DFT results

Crystal & Symmetry & System & Method & Remark & Result \\
\hline
ordered MgTe$_{0.5}$Se$_{0.5}$ & I$\bar{4}$2d & valence-band holes & r²SCAN + SOC & - & peak thermoelectric power factor per relaxation time at 300 K 10 ×10¹⁰ W/(m K² s); peak thermoelectric power factor per relaxation time at 600 K 23 ×10¹⁰ W/(m K² s); peak thermoelectric power factor per relaxation time at 900 K 29 ×10¹⁰ W/(m K² s) \\
ordered AlSb$_{0.25}$As$_{0.75}$ & P$\bar{4}$3m & vacancy on the Sb sublattice (V$_\text{Sb}$), at the allowed chemical potentials that minimize its formation energy & r²SCAN+rVV10 with HSE06 band edges & further charges may be stable & formation energy E$_{f}$ of the defect with charge +3 for a Fermi level at the top of the valence band 2.28 eV; formation energy E$_{f}$ of the defect with charge +2 for a Fermi level at the top of the valence band 2.27 eV; formation energy E$_{f}$ of the defect with charge +1 for a Fermi level at the top of the valence band 2.23 eV; formation energy E$_{f}$ of the defect with charge 0 for a Fermi level at the top of the valence band 3.18 eV; formation energy E$_{f}$ of the defect with charge -1 for a Fermi level at the top of the valence band 4.11 eV; formation energy E$_{f}$ of the defect with charge -2 for a Fermi level at the top of the valence band 6.15 eV \\
Ca$_{7}$Tl$_{3}$N$_{2}$ & Cmmm & - & r2SCAN & - & mean imaginary dielectric constant ε₂ due to interband transitions at wavelengths of 800 to 2500 nm 7.8 \\
BiSiTe$_{3}$ & R$\bar{3}$ & - & r²SCAN+rVV10 & - & square root of the c-axis mean-square displacement (MSD) of Bi at 298 K 0.173 Å; rms displacement of Bi perpendicular to c at 298 K 0.120 Å; square root of the c-axis mean-square displacement (MSD) of Si at 298 K 0.143 Å; rms displacement of Si perpendicular to c at 298 K 0.114 Å; square root of the c-axis mean-square displacement (MSD) of Te at 298 K 0.149 Å; rms displacement of Te perpendicular to c at 298 K 0.124 Å \\
Sc$_{2}$NiAl$_{8}$(100) & P4/mmm & outermost layer Sc$_{2}$NiAl$_{3}$, subsurface 5 Al & r2SCAN & - & E$_{vac}$ − E$_{F}$ 4.00 eV \\
Y(OH)$_{2}$I & P2$_{1}$/m & - & r²SCAN+rVV10 & - & ΔH$_{f}$ -2.07 eV atom⁻¹ \\
NiPt & C2/m & - & HSE06 & - & cell volume per atom 13.6 Å³ per atom \\
BeGaNS & P3m1 & temperature: 300, grain: 20, mass of: N, mass: 31.0 & Boltzmann equation in r²SCAN, with N's mass set to 31 & - & off-diagonal share of the phonon thermal conductivity at 300 K from r2SCAN Boltzmann transport with one atomic species assigned a different mass 0.48 %; four-phonon scattering fraction for heat-carrying modes at 300 K from the Boltzmann transport equation with r2SCAN and an altered atomic mass for one element 2.8 %; Λ$_{50}$ at 300 K (phonon BTE, r2SCAN, mass of one element changed) 101.7 nm; BTE-calculated LTC along the a axis at 300 K using r2SCAN with one element assigned a different mass 63.55 W/(m·K); phonon thermal conductivity along the b axis at T = 300 K from r²SCAN Boltzmann transport calculations with the mass of one atomic species modified 63.55 W/(m·K); lattice thermal conductivity along the c axis at 300 K (BTE, r2SCAN, one element's mass modified) 21.22 W/(m·K) \\
Pa$_{2}$O$_{4}$S & R$\bar{3}$m & - & r2SCAN & - & mean Bader charge on protactinium atoms 2.92 e; mean Bader charge on oxygen atoms -1.19 e; mean Bader charge on sulfur atoms -1.10 e \\
Sc$_{6}$Mg$_{2}$CO & Fm$\bar{3}$m & - & r2SCAN & - & ε$_{1}$ at 633 nm 5.2; imaginary dielectric function ε$_{2}$(633 nm) 16 \\
VI2 & R-3m & - & HSE06 & - & calculated energy band gap 3.68 eV \\
Ge & - & As-vacancy complex (As$_\text{Ge}$–V$_\text{Ge}$) & HSE06 & - & pair binding energy (Fermi level at the valence band maximum, > 0 is attractive) 0.77 eV; pair binding energy (Fermi level in the middle of the gap, > 0 is attractive) 1.11 eV; pair binding energy (Fermi level at the conduction band minimum, > 0 is attractive) 1.43 eV; pair binding energy (neutral defects, > 0 is attractive) 1.52 eV \\
cubic SrZrO$_{3}$ (100)/MgF$_{2}$ (100) heterostructure, coincidence cell 2 & - & - & r²SCAN+rVV10 with HSE06 band edges & - & valence band lineup (SrZrO$_{3}$ measured from MgF$_{2}$) 3.41 eV; conduction band lineup (SrZrO$_{3}$ measured from MgF$_{2}$) -1.37 eV \\
Im-3m Ta(110) on Pnma GeS(100) & - & - & r²SCAN+rVV10 & - & shortest interatomic distance across the interface 2.40 Å; interface dipole potential -0.188 eV \\
SrZnGa$_{2}$(010) & Cmcm & 10.6 Å thick & r²SCAN+D3(BJ) & - & E$_{vac}$ − E$_{F}$ 2.64 eV \\
BiTaO4 & Pnc2 & (100) surface, ending in half a plane of Bi over O, from the bulk band edges & r2SCAN & - & surface electron affinity 1.50 eV \\